When hexagonal Sc2MnCo3 (P63/mmc, No. 194) is calculated with r2SCAN meta-GGA, the quadrupole coupling size (Mn) is 44.7 MHz, the highest NQR line (Mn) is 13.4 MHz, the field gradient Vzz (Co) is 2.60 ×10²¹ V/m², the field gradient's asymmetry (Co) is 0.55, the quadrupole coupling size (Co) is 26.4 MHz and the highest NQR line (Co) is 5.49 MHz.
When tetragonal SrPt2GaSi (P4/nmm, No. 129) is calculated with r2SCAN meta-GGA, the quadrupole coupling size (Ga) is 9.81 MHz, the highest NQR line (Ga) is 4.90 MHz, the field gradient Vzz (Si) is -1.20 ×10²¹ V/m² and the field gradient's asymmetry (Si) is 0.00.
When tetragonal Zr2Ti2BiAs (I4mm, No. 107) is calculated with r2SCAN meta-GGA, the quadrupole coupling size (Bi) is 131 MHz, the highest NQR line (Bi) is 21.9 MHz, the field gradient Vzz (As) is -1.47 ×10²¹ V/m², the field gradient's asymmetry (As) is 0.20, the quadrupole coupling size (As) is 11.1 MHz and the highest NQR line (As) is 5.57 MHz.
When tetragonal CeMgSbN (P4/nmm, No. 129) is calculated with r2SCAN meta-GGA, the quadrupole coupling size (Sb) is 93.8 MHz, the highest NQR line (Sb) is 28.1 MHz, the field gradient Vzz (N) is 0.77 ×10²¹ V/m², the field gradient's asymmetry (N) is 0.00, the quadrupole coupling size (N) is 0.382 MHz and the highest NQR line (N) is 0.287 MHz.
We ran r²SCAN+rVV10 on orthorhombic Cs2MnSnS4 (Fddd, No. 70) and found that its quadrupole coupling size (Mn) is 10.2 MHz, its highest NQR line (Mn) is 3.07 MHz, its field gradient Vzz (Sn) is -2.72 ×10²¹ V/m², its field gradient's asymmetry (Sn) is 0.59, its field gradient Vzz (S) is 12.5 ×10²¹ V/m² and its field gradient's asymmetry (S) is 0.40.
We ran r2SCAN meta-GGA on Cs2TiO2S (Cmcm) and found that its quadrupole coupling size (Ti) is 46.8 MHz, its highest NQR line (Ti) is 9.88 MHz, its field gradient Vzz (O) is 1.66 ×10²¹ V/m², its field gradient's asymmetry (O) is 0.14, its quadrupole coupling size (O) is 1.03 MHz and its highest NQR line (O) is 0.307 MHz.
When monoclinic K2Ni2TeO6 (C2/m, No. 12) is calculated with r²SCAN+U, the quadrupole coupling size (Ni) is 3.62 MHz, the highest NQR line (Ni) is 1.84 MHz, the field gradient Vzz (Te) is 3.92 ×10²¹ V/m² and the field gradient's asymmetry (Te) is 0.02.
We ran r2SCAN meta-GGA on tetragonal La6CoNiSn2 (I4/mmm, No. 139) and found that its quadrupole coupling size (Ni) is 44.0 MHz, its highest NQR line (Ni) is 22.0 MHz, its field gradient Vzz (Sn) is 1.23 ×10²¹ V/m² and its field gradient's asymmetry (Sn) is 0.00.